| formula | functional | remark | unrelaxed work of separation [J/m²] | spacing [Å] | work function of the contact [eV] | change of vacuum level on adding the sheet [eV] |
|---|---|---|---|---|---|---|
| single-layer ZrS3/NiSi2(110) | r2SCAN+rVV10 | - | 0.616 | 2.751 | 4.733 | -0.024 |
| single-layer ZrS2/Mo(111) | r2SCAN+rVV10 | the sheet didn't stay whole | 2.465 | 1.628 | 4.033 | 1.192 |
| monolayer SnO on Ta(110) | r2SCAN+rVV10 | - | 1.662 | 2.479 | 4.972 | -1.171 |
| single-layer PdS2/TiN(110) | r2SCAN+rVV10 | the sheet didn't stay whole | 2.555 | 2.339 | 3.060 | 1.887 |